According to r²SCAN, CeMg2Ni9 [#166] has a plasma frequency of 2.54 eV, a vF,rms of 2.12 ×10⁵ m/s, a ρλ of 19.3 ×10⁻¹⁶ Ω m², a plasma frequency along the direction where it is lowest of 2.11 eV, a maximum plasma energy ħω_p of 2.73 eV and a figure of merit ρλ along the optimal transport axis of 17.8 ×10⁻¹⁶ Ω m².
At the r2SCAN+rVV10 level, Cs2H2SeTe [#6] shows a Te 5p orbital occupancy per atom of 4.8, a centroid of the occupied Te 5p PDOS (E_VBM = 0) of -1.08 eV, a Se 4p orbital occupancy per atom of 4.9 and a centroid of the occupied Se 4p PDOS (E_VBM = 0) of -1.16 eV.